Computed values

Task: estimate the r2SCAN+rVV10 result for ordered Rb0.5K0.25Na0.25S [C2].
Answer: unit cell volume 478.1 Å³ and number of atoms in the cell 16

Task: estimate the PET-OMat-S (machine-learned potential) result for raspite-type PWO.
Answer: unit cell volume 383.3 Å³ and number of formula units Z 4

Task: estimate the optPBE-vdW result for Au2CaSi2 [I4/mmm].
Answer: unit cell volume (Z = 2) 195.2 Å³

Task: estimate the PET-MAD-S 1.6 (machine-learned potential) result for GeRhTa [Pnma].
Answer: unit cell volume (Z = 4) 183.0 Å³

Q: What does DFT-PBEsol give for Ag4Ge2Sr [Cmmm]?
A: The unit cell volume is 275.5 Å³ and the number of atoms in the cell is 14.

Task: estimate the DFT-r2SCAN result for Cd2SeS [P-4m2].
Answer: unit cell volume 108.7 Å³ and number of formula units Z 1

Task: estimate the Stillinger-Weber (force field) result for Cd2Se3Zn [I-4m2].
Answer: unit cell volume 311.2 Å³ and number of atoms in the cell 12

Q: What does PBE+D3(BJ) give for SnSTe [R3m]?
A: The unit cell volume (hexagonal axes, Z = 3) is 230.7 Å³.